Computed values

Compound, Symmetry, Theory, Principal EFG component V_zz at the Ca site [×10²¹ V/m²], η_Q(Ca), Magnitude of the Ca quadrupole coupling constant [MHz], Highest Ca NQR frequency [MHz]
Ca2Ge3PtZn4, P-4m2, r2SCAN, -1.16, 0.25, 1.14, 0.243